formula; symmetry; functional; result
Zn2P2Se6; C2/m; a calculation of effective masses (r2SCAN on HSE06+D3's structure, without spin-orbit coupling); energy separation between the VBM and the opposite-spin valence band edge 0.00 eV
rhombohedral Ag₃Mg₁₄Ca₂; No. 166; GGA-PBEsol; calculated band-gap energy 0.00 eV
Cs2SCl5; P4/mmm; r2SCAN+rVV10; calculated Kane energy E_P of the lowest direct interband transition 0.04 eV
tetragonal Ga₂ScYN₄; No. 99; r²SCAN; V/N 11.6 Å^3/atom